According to MACE-MPA-0 (machine-learned potential), Bi2Na2O3Se [Imm2, no. 44] has a volume of the unit cell of 344.2 Å³, a number of formula units Z of 2 and a volume per atom of 21.51 Å³.
At the PBEsol level, CrCaNaF6 [P6322, no. 182] shows a volume of the unit cell of 242.8 Å³, a number of formula units Z of 2 and a volume per atom of 13.49 Å³.
According to rigid-ion Morse (force field), LiAlSiGeO6 [P2] has a volume of the unit cell (Z = 1) of 139.3 Å³.
According to PBE+D4, Hg2PCl [P3m1, no. 156] has a volume of the unit cell (Z = 1) of 114.7 Å³ and a volume per atom of 28.67 Å³.
At the HSE06 level, Pd2MgCaO6 [Amm2, no. 38] shows a volume of the unit cell of 209.9 Å³ and a number of atoms in the cell of 20.
At the PBE level, FeCoB [Pbcm] shows a volume of the unit cell of 106.3 Å³, a number of formula units Z of 4 and a volume per atom of 8.859 Å³.
At the rVV10 level, Hf3S2Se3Te [P3m1, no. 156] shows a volume of the unit cell (Z = 1) of 230.2 Å³.
At the PBEsol level, SnTiBa2O6 [Fm-3m, no. 225] shows a volume of the unit cell (Z = 4) of 531.8 Å³.
At the r²SCAN level, Bi2Tl3HgNa2 [Cmmm, no. 65] shows a volume of the unit cell (Z = 2) of 452.5 Å³.
According to r²SCAN, MgNb2O5 [Cmcm] has a volume of the unit cell of 451.5 Å³ and a number of atoms in the cell of 32.
At the PBEsol level, Li2SrTaNbO7 [P4/nmm] shows a volume of the unit cell (24 atoms) of 281.7 Å³.
At the optB88-vdW level, SnVZr [P4/nmm, no. 129] shows a volume of the unit cell of 117.6 Å³ and a number of formula units Z of 2.
According to HSE06, Zn2Ni3W [P4/mmm, no. 123] has a volume of the unit cell (Z = 1) of 73.14 Å³.
At the r²SCAN+U level, K2CuV2O8 [Pc, no. 7] shows a volume of the unit cell of 418.6 Å³ and a number of formula units Z of 2.
At the r²SCAN level, Ta2Pd3 [Fmmm] shows a volume of the unit cell of 317.4 Å³, a number of atoms in the cell of 20 and a volume per atom of 15.87 Å³.
At the PBE+D3(BJ) level, BiInO2 [P4mm, no. 99] shows a volume of the unit cell of 72.89 Å³ and a number of formula units Z of 1.